First-principles data

formula, symmetry, functional, remark, result
BaCo2Sb2, Fmmm, PBEsol+SOC, another spin order may be lower, total magnetic moment 1.75 μB/formula unit
triclinic ReIn₁₇Se₂₇, P1, r²SCAN+rVV10, -, magnetic moment 0.00 μB per formula unit
orthorhombic Bi₈Mg₄EuSr₃, Amm2, HSEsol, another spin order may be lower, total spin moment per formula unit 7.00 μB
NaW2O6, P-4m2, r²SCAN, -, net magnetic moment 1.00 μB/formula unit
tetragonal Ge₃Si₇O₂₀, I-4, r²SCAN, -, total spin moment 0.00 μB/formula unit
Na3MnCPO7, P21/m, PBE+U, other calculations of this phase find no net moment, magnetic moment per formula unit 5.00 μB
monoclinic TcWNa₂O₆, P2/c, r²SCAN+U, -, net magnetic moment 0.00 μB/formula unit
orthorhombic BiAuRb₂, Cmcm, r²SCAN+rVV10, -, total spin moment 0.00 μB/formula unit
monoclinic PuCdBa₂O₆, P2₁/c, r²SCAN+U, -, total magnetic moment 0.00 μB per formula unit
cubic potassium fluoborate, P2₁3, r²SCAN, -, total spin moment 0.00 μB/formula unit
M-type yttrium orthotantalate, -, r²SCAN, -, total spin moment per formula unit 0.00 μB
V2CoB3, Cmcm, r²SCAN, -, magnetic moment per formula unit 0.00 μB
CaNdNiO4, I4mm, r²SCAN, 4f moments left out, magnetic moment 0.00 μB per formula unit
monoclinic Ni₄Si₃B, Pm, r²SCAN, -, total spin moment 0.00 μB per formula unit
C40 tantalum disilicide, P6₄22, BLYP, -, net magnetic moment 0.00 μB per formula unit
B3 silver(I) bromide, -, r²SCAN+rVV10, -, magnetic moment 0.00 μB per formula unit
triclinic RhIn₁₇Se₂₇, P1, r²SCAN+rVV10, -, total spin moment 0.00 μB per formula unit
MnTe, P63/mmc, MS2, not the ground state, total spin moment 4.11 μB per formula unit
ScNi4Si, Cmmm, GGA-PBEsol, -, magnetic moment 0.00 μB per formula unit
CdMoTeO6, P-421m, r²SCAN+rVV10, -, total magnetic moment per formula unit 0.00 μB
trigonal MnAs₂O₆, P-31m, HSE, -, net moment per formula unit 0.00 μB
delafossite silver iron oxide, R-3m, r²SCAN+U, -, magnetic moment 0.00 μB per formula unit
Zr4P3Te2, R-3m, GGA-PBEsol, -, total spin moment 0.00 μB/formula unit
rhombohedral CuNi₃, R-3m, r²SCAN, the magnetic order is undecided, magnetic moment per formula unit 2.03 μB
rhombohedral CrSbO₃, R-3, r²SCAN+U+rVV10, -, magnetic moment 0.00 μB per formula unit
tetragonal IrBa₂O₄, I4/mmm, r²SCAN, -, total magnetic moment per formula unit 0.86 μB
hexagonal Ni₁₆Zr₃Y₅As₁₂, P-62m, r²SCAN, -, magnetic moment per formula unit 0.00 μB
monoclinic TaSb₃O₈, Pc, r²SCAN+rVV10, -, total magnetic moment 0.00 μB/formula unit
monoclinic V₃Se₄, C2/m, HISS, not the ground state, total spin moment 1.33 μB per formula unit
orthorhombic TiTeO₄, Pnna, r²SCANh, -, magnetic moment 0.00 μB per formula unit
Li4Pt, I4/m, r²SCAN, -, net moment 0.00 μB/formula unit
hexagonal AgAc₃GeS₇, P6₃, HSE, -, total spin moment 0.00 μB/formula unit